First-principles data

Crystal & Space group & Functional & Result \\
\hline
β-Na$_2$CuP$_2$O$_7$ & - & HSE06 & largest magnitude of the magnetisation integrated over one Cu-centred atomic sphere 0.77 μ_B \\
rubidium potassium actinium fluoride Rb$_2$KAcF$_8$ & I$\bar{4}$m2, #119 & HSE06 & largest magnitude of the magnetisation integrated over one F-centred atomic sphere 0.27 μ_B \\